Computed values

r2SCAN predicts that rhombohedral PdCu4Al2 in #166 has a magnetic moment of 0.00 μB/atom. optB86b-vdW gives SnO in Iba2 a theoretical excess of a free layer's least direct gap over its band gap of 0.19 eV, a depth of a free layer's highest filled level below the vacuum's of 5.45 eV, a step in the vacuum level across a free layer of 0.00 eV, a theoretical excess of a free layer's band gap over the crystal's of 1.34 eV and a net moment of a free layer of 0 μB per nm². SevenNet-l3i5 (machine-learned potential) predicts that ω-Ti (remark: without LO-TO splitting) has a highest zone-center phonon of 119 cm-1. r²SCAN+rVV10 gives orthorhombic Nb5B8Cl2 in #71 a magnetic moment of 0.00 μB/atom.